DFT results

Formula & Symmetry & System & Method & Remark & Result \\
\hline
Cu5O4 & C2/m, no. 12 & - & r2SCAN+U & - & density 6.29 g/cm³; energy above competing phases 56 meV/atom \\
Pt4AlGe3 & Pmn21 & - & OFR2 & - & density 13.34 g/cm³; states at Fermi level 0.22 per eV per atom \\
Sr3BiGaHf4Ge3O20 & C2, no. 5 & - & DFT (r2SCAN) & - & density 6.68 g/cm³; energy above competing phases 17 meV/atom; cohesive energy 6.13 eV/atom \\
LaW4O12 & Im-3m, no. 229 & - & r2SCAN+U & - & density 7.71 g/cm³; energy above competing phases 32 meV/atom; states at Fermi level 0.20 per eV per atom \\
ordered Al0.5Ga0.5N & R3m, no. 160 & 2 + 2 superlattice & DFT (r2SCAN) & - & density 4.741 g/cm³; mean distance to the nearest neighbour 1.907 Å; lattice constant a 3.137 Å; lattice constant c 30.75 Å; mean distance from Ga to its 4 nearest neighbours 1.939 Å; mean distance from Al to its 4 nearest neighbours 1.904 Å \\
ScTi2 & Cmcm, no. 63 & - & DFT (r2SCAN) & - & density 3.94 g/cm³ \\
CePtAl & Pnma, no. 62 & - & DFT (r2SCAN) & - & density 9.57 g/cm³ \\
CrTaN2 & P63/mmc & - & DFT (PBEsol) & - & density 11.30 g/cm³; energy above competing phases 94 meV/atom; states at Fermi level 0.15 per eV per atom \\
amorphous Ti55Ge37Al8 oxide & - & - & r2SCAN+rVV10 & a learned potential made the glass & density 3.935 g/cm³; Young's modulus 95.984 GPa; mean coordination of the cations 4.941; mean bond length 1.866 Å; formation energy -2.679 eV/atom \\
Ca2LaIr & Pnma, no. 62 & - & DFT (r2SCAN) & - & density 5.55 g/cm³; energy above competing phases 19 meV/atom; cohesive energy 4.23 eV/atom; states at Fermi level 0.58 per eV per atom \\
Mn2WAl & Fm-3m, no. 225 & - & r2SCAN+rVV10 & - & density 9.42 g/cm³; cohesive energy 4.84 eV/atom; states at Fermi level 0.376 per eV per atom \\
Ta3Pt3WSe6S8 & P-3, no. 147 & - & DFT (r2SCAN) & - & density 7.54 g/cm³; energy above competing phases 12 meV/atom; cohesive energy 4.98 eV/atom; states at Fermi level 0.39 per eV per atom \\